Simulation summary

crystal; space group; method; result
MnMgBi2O6; P2_1/c; r²SCAN+U; "electron m* (∥ b) 0.88 m_e; effective electron mass at 10° to the a direction 0.92 m_e; effective electron mass at 10° to the ab-plane normal 1.3 m_e"
PdMoN4H12O4; I4_1/amd; r²SCAN+rVV10; "main component Vzz of the EFG tensor at Mo 1.30 ×10²¹ V/m²; η of the EFG at Mo 0.00; Mo quadrupolar coupling constant CQ (absolute value) 0.693 MHz; position of the highest-frequency peak in the molybdenum NQR spectrum 0.208 MHz; main component Vzz of the EFG tensor at O 1.13 ×10²¹ V/m²; η of the EFG at O 0.20"
In2Cs3Br9; P6_3/mmc; HSE; theoretical bandgap energy 3.4 eV
VMn2Se4; C2/m; r²SCAN with spin–orbit coupling; μ_orb of V (spins ∥ b) -0.042 μ_B